When LaCoTeO6 (space group P312, trigonal) (at a temperature of 600 K) is calculated with r2SCAN+U, the cubic forces at classical thermal displacements percent of harmonic is 19, the four phonon percent of heat carrying phonons scattering is 9 and the tunnelling percent of conductivity is 7.
We ran DFT (r2SCAN) on ZnGeAsP (space group R3m, rhombohedral) (at a temperature of 300 K) and found that its cubic forces at classical thermal displacements percent of harmonic is 16, its four phonon percent of heat carrying phonons scattering is 11 and its tunnelling percent of conductivity is 0.00.
When La2YScSe6 (space group P21/c, monoclinic) (at a temperature of 300 K) is calculated with r2SCAN+rVV10, the cubic forces at classical thermal displacements percent of harmonic is 19, the four phonon percent of heat carrying phonons scattering is 14 and the tunnelling percent of conductivity is 18.
We ran DFT (r2SCAN) on BaSrLaBiO6 (space group Pc, monoclinic) (at a temperature of 300 K) and found that its cubic forces at classical thermal displacements percent of harmonic is 16, its four phonon percent of heat carrying phonons scattering is 24 and its tunnelling percent of conductivity is 32.
We ran r2SCAN+rVV10 on As2TeSe6 (space group C2/m, monoclinic) (at a temperature of 300 K) and found that its cubic forces at classical thermal displacements percent of harmonic is 18, its four phonon percent of heat carrying phonons scattering is 6 and its tunnelling percent of conductivity is 9.
We ran DFT (r2SCAN) on CaLu2O4 (space group Cmcm, orthorhombic) (at a temperature of 600 K) and found that its cubic forces at classical thermal displacements percent of harmonic is 21, its four phonon percent of heat carrying phonons scattering is 18 and its tunnelling percent of conductivity is 16.
When AgCdAlTe3 (space group Cm, monoclinic) (at a temperature of 300 K) is calculated with r2SCAN+rVV10, the cubic forces at classical thermal displacements percent of harmonic is 23, the four phonon percent of heat carrying phonons scattering is 31 and the tunnelling percent of conductivity is 4.
We ran r2SCAN+U on Al4VO7 (space group Cmcm, orthorhombic) (at a temperature of 300 K) and found that its cubic forces at classical thermal displacements percent of harmonic is 14, its four phonon percent of heat carrying phonons scattering is 6 and its tunnelling percent of conductivity is 3.
When LiFeSi2O6 (space group P21/c, monoclinic) (at a temperature of 300 K) is calculated with r2SCAN+U, the cubic forces at classical thermal displacements percent of harmonic is 14, the four phonon percent of heat carrying phonons scattering is 12 and the tunnelling percent of conductivity is 16.
We ran DFT (r2SCAN) on Al11O15N (space group P1) (at 300 K) and found that its cubic forces at classical thermal displacements percent of harmonic is 12, its four phonon percent of heat carrying phonons scattering is 2 and its tunnelling percent of conductivity is 3.
When Tl2B2Se7 (space group C2/c, monoclinic) (at a temperature of 300 K) is calculated with r2SCAN+rVV10, the cubic forces at classical thermal displacements percent of harmonic is 18, the four phonon percent of heat carrying phonons scattering is 12 and the tunnelling percent of conductivity is 21.
When CaMg2S3 (space group P-3m1, trigonal) (at a temperature of 300 K) is calculated with DFT (r2SCAN), the cubic forces at classical thermal displacements percent of harmonic is 18, the four phonon percent of heat carrying phonons scattering is 18 and the tunnelling percent of conductivity is 4.